1. double perovskite Ba2MnWO6 (Fm-3m): a learned potential, harmonic, on a structure that the potential relaxed and DFT didn't upper edge divided by lower edge of the lowest-frequency gap in the phonon spectrum computed with a machine-learning force field (1 without a gap) 1.03, zero-point energy from a machine-learned potential 56.1 meV/atom, vibrational contribution to the entropy at T = 298 K (ML potential) 241 J/(mol K)
2. HgGa2S2 (Pnnm): PET-MAD, harmonic, on a structure that the potential relaxed and DFT didn't upper edge divided by lower edge of the lowest-frequency gap in the phonon spectrum computed with a machine-learning force field (1 without a gap) 1.09, zero-point energy from a machine-learned potential 33.7 meV/atom, vibrational contribution to the entropy at T = 298 K (ML potential) 175.0 J/(mol K)
3. Y2Mg2O5 (P-3m1): PET-MAD, harmonic, on a structure that the potential relaxed and DFT didn't upper edge divided by lower edge of the lowest-frequency gap in the phonon spectrum computed with a machine-learning force field (1 without a gap) 1, zero-point energy from a machine-learned potential 65.4 meV/atom, vibrational contribution to the entropy at T = 298 K (ML potential) 162.9 J/(mol K)
4. Ba4CoS5 (Pmc2_1): PET-OMat, harmonic, on a structure that the potential relaxed and DFT didn't upper edge divided by lower edge of the lowest-frequency gap in the phonon spectrum computed with a machine-learning force field (1 without a gap) 1.02, zero-point energy from a machine-learned potential 25.6 meV/atom, vibrational contribution to the entropy at T = 298 K (ML potential) 390 J/(mol K)
5. ScWGe2 (Pbam): PET-OMat, harmonic, on a structure that the potential relaxed and DFT didn't upper edge divided by lower edge of the lowest-frequency gap in the phonon spectrum computed with a machine-learning force field (1 without a gap) 1, zero-point energy from a machine-learned potential 30.8 meV/atom, vibrational contribution to the entropy at T = 298 K (ML potential) 132.0 J/(mol K)
6. YCrTeO6 (P312): a learned potential, harmonic, on a structure that the potential relaxed and DFT didn't upper edge divided by lower edge of the lowest-frequency gap in the phonon spectrum computed with a machine-learning force field (1 without a gap) 1.19, zero-point energy from a machine-learned potential 76.6 meV/atom, vibrational contribution to the entropy at T = 298 K (ML potential) 144.9 J/(mol K)
7. Sr2WO4S (P-1): PET-MAD, harmonic, on a structure that the potential relaxed and DFT didn't upper edge divided by lower edge of the lowest-frequency gap in the phonon spectrum computed with a machine-learning force field (1 without a gap) 1.92, zero-point energy from a machine-learned potential 55.5 meV/atom, vibrational contribution to the entropy at T = 298 K (ML potential) 216.8 J/(mol K)
8. Hf3Sn (I4/mmm): a learned potential, harmonic, on a structure that the potential relaxed and DFT didn't upper edge divided by lower edge of the lowest-frequency gap in the phonon spectrum computed with a machine-learning force field (1 without a gap) 1, zero-point energy from a machine-learned potential 21.1 meV/atom, vibrational contribution to the entropy at T = 298 K (ML potential) 166.0 J/(mol K)
9. YCoMnO5 (C2/c): PET-OMat, harmonic, on a structure that the potential relaxed and DFT didn't upper edge divided by lower edge of the lowest-frequency gap in the phonon spectrum computed with a machine-learning force field (1 without a gap) 1.03, zero-point energy from a machine-learned potential 72.4 meV/atom, vibrational contribution to the entropy at T = 298 K (ML potential) 130.4 J/(mol K)
10. AgTiVO5 (P2_1/c): PET-MAD, harmonic, on a structure that the potential relaxed and DFT didn't upper edge divided by lower edge of the lowest-frequency gap in the phonon spectrum computed with a machine-learning force field (1 without a gap) 1.03, zero-point energy from a machine-learned potential 64.1 meV/atom, vibrational contribution to the entropy at T = 298 K (ML potential) 185.6 J/(mol K)
11. Na6Fe3P4O16 (P-1): a learned potential, harmonic, on a structure that the potential relaxed and DFT didn't upper edge divided by lower edge of the lowest-frequency gap in the phonon spectrum computed with a machine-learning force field (1 without a gap) 1.14, zero-point energy from a machine-learned potential 79.3 meV/atom, vibrational contribution to the entropy at T = 298 K (ML potential) 563 J/(mol K)
12. Ba3CaGeN4 (P2_12_12_1): PET-MAD, harmonic, on a structure that the potential relaxed and DFT didn't upper edge divided by lower edge of the lowest-frequency gap in the phonon spectrum computed with a machine-learning force field (1 without a gap) 1.04, zero-point energy from a machine-learned potential 48.7 meV/atom, vibrational contribution to the entropy at T = 298 K (ML potential) 251.1 J/(mol K)
13. BaSn2O5 (Pbam): PET-MAD, harmonic, on a structure that the potential relaxed and DFT didn't upper edge divided by lower edge of the lowest-frequency gap in the phonon spectrum computed with a machine-learning force field (1 without a gap) 1, zero-point energy from a machine-learned potential 61.5 meV/atom, vibrational contribution to the entropy at T = 298 K (ML potential) 170.4 J/(mol K)
14. La2Zn3P4 (P2_1/m): PET-MAD, harmonic, on a structure that the potential relaxed and DFT didn't upper edge divided by lower edge of the lowest-frequency gap in the phonon spectrum computed with a machine-learning force field (1 without a gap) 1.09, zero-point energy from a machine-learned potential 33.2 meV/atom, vibrational contribution to the entropy at T = 298 K (ML potential) 298.8 J/(mol K)
15. CoHf2Se6 (P-3m1): PET-MAD, harmonic, on a structure that the potential relaxed and DFT didn't upper edge divided by lower edge of the lowest-frequency gap in the phonon spectrum computed with a machine-learning force field (1 without a gap) 1, zero-point energy from a machine-learned potential 27.3 meV/atom, vibrational contribution to the entropy at T = 298 K (ML potential) 332.1 J/(mol K)
16. Sr2Mg3S5 (C2/m): PET-MAD, harmonic, on a structure that the potential relaxed and DFT didn't upper edge divided by lower edge of the lowest-frequency gap in the phonon spectrum computed with a machine-learning force field (1 without a gap) 1, zero-point energy from a machine-learned potential 37.1 meV/atom, vibrational contribution to the entropy at T = 298 K (ML potential) 296 J/(mol K)
17. Ba2MgWO6 (Fm-3m), element: Mg: a learned potential, harmonic, on a structure that the potential relaxed and DFT didn't upper edge divided by lower edge of the lowest-frequency gap in the phonon spectrum computed with a machine-learning force field (1 without a gap) 1.08, zero-point energy from a machine-learned potential 61.2 meV/atom, vibrational contribution to the entropy at T = 298 K (ML potential) 216 J/(mol K), average vibrational frequency of Mg from a machine-learning potential 309 cm⁻¹, rms displacement of Mg along one axis at 298 K from a machine-learned potential 0.070 angstrom
18. Sc2Ta3Ir5 (P21/m): PET-MAD, harmonic, on a structure that the potential relaxed and DFT didn't upper edge divided by lower edge of the lowest-frequency gap in the phonon spectrum computed with a machine-learning force field (1 without a gap) 1, zero-point energy from a machine-learned potential 26.9 meV/atom, vibrational contribution to the entropy at T = 298 K (ML potential) 370 J/(mol K)
19. Ta2WCN2 (Amm2): a learned potential, harmonic, on a structure that the potential relaxed and DFT didn't upper edge divided by lower edge of the lowest-frequency gap in the phonon spectrum computed with a machine-learning force field (1 without a gap) 2.12, zero-point energy from a machine-learned potential 77.7 meV/atom, vibrational contribution to the entropy at T = 298 K (ML potential) 108.0 J/(mol K)
20. CaTi2NbIn2 (P4/mmm): a learned potential, harmonic, on a structure that the potential relaxed and DFT didn't upper edge divided by lower edge of the lowest-frequency gap in the phonon spectrum computed with a machine-learning force field (1 without a gap) 1, zero-point energy from a machine-learned potential 28.3 meV/atom, vibrational contribution to the entropy at T = 298 K (ML potential) 212.4 J/(mol K)
21. Y2CuGe3 (Fmmm): a learned potential, harmonic, on a structure that the potential relaxed and DFT didn't upper edge divided by lower edge of the lowest-frequency gap in the phonon spectrum computed with a machine-learning force field (1 without a gap) 1, zero-point energy from a machine-learned potential 29.5 meV/atom, vibrational contribution to the entropy at T = 298 K (ML potential) 209.4 J/(mol K)
22. Al2GeTe (I-42d): a learned potential, harmonic, on a structure that the potential relaxed and DFT didn't upper edge divided by lower edge of the lowest-frequency gap in the phonon spectrum computed with a machine-learning force field (1 without a gap) 1.3, zero-point energy from a machine-learned potential 38.5 meV/atom, vibrational contribution to the entropy at T = 298 K (ML potential) 124.4 J/(mol K)
23. PrEuTiO4 (Cc): PET-OMat, harmonic, on a structure that the potential relaxed and DFT didn't upper edge divided by lower edge of the lowest-frequency gap in the phonon spectrum computed with a machine-learning force field (1 without a gap) 1.02, zero-point energy from a machine-learned potential 49.2 meV/atom, vibrational contribution to the entropy at T = 298 K (ML potential) 182.0 J/(mol K)
24. Y2SbO5 (P-1): PET-MAD, harmonic, on a structure that the potential relaxed and DFT didn't upper edge divided by lower edge of the lowest-frequency gap in the phonon spectrum computed with a machine-learning force field (1 without a gap) 1, zero-point energy from a machine-learned potential 61.5 meV/atom, vibrational contribution to the entropy at T = 298 K (ML potential) 165.6 J/(mol K)
25. AuSi7(P2O7)8 (P-1): a learned potential, harmonic, on a structure that the potential relaxed and DFT didn't upper edge divided by lower edge of the lowest-frequency gap in the phonon spectrum computed with a machine-learning force field (1 without a gap) 1.25, zero-point energy from a machine-learned potential 109.4 meV/atom, vibrational contribution to the entropy at T = 298 K (ML potential) 952 J/(mol K)
26. BaGa5Si3 (P2_1/m): a learned potential, harmonic, on a structure that the potential relaxed and DFT didn't upper edge divided by lower edge of the lowest-frequency gap in the phonon spectrum computed with a machine-learning force field (1 without a gap) 1, zero-point energy from a machine-learned potential 36.3 meV/atom, vibrational contribution to the entropy at T = 298 K (ML potential) 302.4 J/(mol K)
27. Ba3Ir2O9 (P63/mmc): a learned potential, harmonic, on a structure that the potential relaxed and DFT didn't upper edge divided by lower edge of the lowest-frequency gap in the phonon spectrum computed with a machine-learning force field (1 without a gap) 1.03, zero-point energy from a machine-learned potential 58.3 meV/atom, vibrational contribution to the entropy at T = 298 K (ML potential) 340 J/(mol K)
28. ScV6Ge6 (P6/mmm): a learned potential, harmonic, on a structure that the potential relaxed and DFT didn't upper edge divided by lower edge of the lowest-frequency gap in the phonon spectrum computed with a machine-learning force field (1 without a gap) 1, zero-point energy from a machine-learned potential 40.1 meV/atom, vibrational contribution to the entropy at T = 298 K (ML potential) 351 J/(mol K)
29. CoRhZrTe6 (Cm): PET-MAD, harmonic, on a structure that the potential relaxed and DFT didn't upper edge divided by lower edge of the lowest-frequency gap in the phonon spectrum computed with a machine-learning force field (1 without a gap) 1.07, zero-point energy from a machine-learned potential 24.3 meV/atom, vibrational contribution to the entropy at T = 298 K (ML potential) 360.9 J/(mol K)
30. Sr2YSnN3 (C2/m): PET-MAD, harmonic, on a structure that the potential relaxed and DFT didn't upper edge divided by lower edge of the lowest-frequency gap in the phonon spectrum computed with a machine-learning force field (1 without a gap) 1.05, zero-point energy from a machine-learned potential 46.5 meV/atom, vibrational contribution to the entropy at T = 298 K (ML potential) 183.4 J/(mol K)
31. Zn2AuSbO6 (P2/m): PET-MAD, harmonic, on a structure that the potential relaxed and DFT didn't upper edge divided by lower edge of the lowest-frequency gap in the phonon spectrum computed with a machine-learning force field (1 without a gap) 1, zero-point energy from a machine-learned potential 65.2 meV/atom, vibrational contribution to the entropy at T = 298 K (ML potential) 210 J/(mol K)
32. Cu2RuO5 (P2/m): PET-OMat, harmonic, on a structure that the potential relaxed and DFT didn't upper edge divided by lower edge of the lowest-frequency gap in the phonon spectrum computed with a machine-learning force field (1 without a gap) 1, zero-point energy from a machine-learned potential 62.5 meV/atom, vibrational contribution to the entropy at T = 298 K (ML potential) 158.4 J/(mol K)